Calculated properties

## In4GaP4As (I-4m2, #119)
r²SCAN results
conventional cell volume (20 atoms): 501.8 Å³

## LiSr2AgP2 (Pmma, #51)
r²SCAN results
conventional cell volume: 273.4 Å³
number of atoms in the cell: 12

## Ca4Sb2S (I-42d, #122)
HSE06 results
conventional cell volume: 798.3 Å³
number of formula units Z: 4
volume per atom: 28.51 Å³

## NaLiCo2O4 (C2/m, #12)
GGA-PBE results
conventional cell volume: 143.8 Å³
number of atoms in the cell: 16
volume per atom: 8.989 Å³

## Ac3CoO6 (Cmc21)
r²SCAN results
conventional cell volume (Z = 4): 695.6 Å³
volume per atom: 17.39 Å³

## Ti4WGe3 (I4/mcm, #140)
r²SCAN results
conventional cell volume (Z = 4): 502.3 Å³

## BaMo2H8 (Cm)
r²SCAN results
conventional cell volume: 222.9 Å³
number of formula units Z: 2

## Ba8La15TiO32 (C2/m, #12)
r²SCAN results
conventional cell volume: 2255 Å³
number of atoms in the cell: 112
volume per atom: 20.13 Å³

## Nb2RuNiSi2 (R-3m, #166)
vdW-DF-cx results
conventional cell volume (hexagonal axes, Z = 3): 292.5 Å³

## CrCo5 (Amm2, #38)
r²SCAN results
conventional cell volume: 130.3 Å³
number of atoms in the cell: 12

## AgHgSe2 (R-3m, #166)
r²SCAN+rVV10 results
conventional cell volume (hexagonal axes): 259.4 Å³
number of atoms in the cell: 12

## In3SbTe6 (R3m, #160)
r²SCAN+D3(BJ) results
conventional cell volume (hexagonal axes): 947.5 Å³
number of formula units Z: 3
volume per atom: 31.58 Å³